First-principles data

HfPd9Si2 (P4/mmm, #123); SCAN (remark: doubtful: it includes the strain energy of another functional's geometry); E_form -0.6 eV per atom
PbSi7C8 (F-43m); GFN1-xTB (tight binding); volume 12 Å3/atom
Co3Ni (P4/mmm, #123); r2SCAN; Drude plasma frequency 7.23 eV; rms Fermi velocity ⟨v_F²⟩^(1/2) 5.50 ×10⁵ m/s; bulk resistivity × electron mean free path 6.73 ×10⁻¹⁶ Ω m²; minimum plasma frequency 7.18 eV; maximum plasma frequency 7.25 eV; figure of merit ρλ along the optimal transport axis 6.40 ×10⁻¹⁶ Ω m²
CrAl3Ga (R-3m); PBEsol; E_form 0.0 eV per atom